r²SCAN run on FrMgAlF6 (Imma) finished: EFG V_zz (Al) = 1.57 ×10²¹ V/m², η_Q(Al) = 0.07, magnitude of the Al quadrupole coupling constant = 5.55 MHz, highest NQR transition frequency for Al = 1.66 MHz
r²SCAN run on tetragonal selenium dioxide (No. 92) finished: ΔE(VB1–VB2) = 0.47 eV